First-principles data

Calculations on VCrB2 in Amm2, orthorhombic with r2SCAN yield an abs. cross section per particle volume (small sphere in water, 400–700 nm) of 14 μm²/μm³ and an abs. cross section per particle volume (small sphere in water, 700–1350 nm) of 4.8 μm²/μm³.